Compound	Symmetry	Case	Method	Band gap by G0W0 from HSE06 with spin-orbit coupling [eV]	Splitting of the conduction edge between the spins by G0W0 from HSE06 with spin-orbit coupling [eV]	Margin from the conduction edge up to the lowest empty d level by G0W0 from HSE06 with spin-orbit coupling [eV]
F2FeO2Sn	Pmn21, no. 31	start: HSE06	spin-polarised G₀W₀@HSE06 (with PBE+U's spin-orbit coupling added)	2.47	0.00	3.21
LiMnNaO2	P-4m2, no. 115	start: HSE06	spin-polarised G₀W₀@HSE06 (with PBE+U's spin-orbit coupling added)	3.17	0.00	3.20